Calculated properties

Q: What does r²SCAN give for zinc hexafluorogermanate (ZnGeF<sub>6</sub>) (space group R-3, #148)?
A: The shear modulus is 34.9 GPa, the Young's modulus is 79.0 GPa, the Poisson ratio is 0.13, the density is 4.44 g/cm³, the hydrostatic bulk modulus is 30.9 GPa and the universal anisotropy index is 2.5.

Task: estimate the TPSSh result for CuAu-ordered copper indium sulfide (space group P-4m2, #115) (+3% (100) biaxial strain, out-of-plane dimension fixed).
Answer: computed smallest direct gap 0.589 eV, energy relative to the unstrained cell 15.36 meV/atom and mean in-plane stress, positive in tension 4.195 GPa
Experimentally, unstrained CuInS2 (I-42d) has a band gap of 1.54 eV (direct).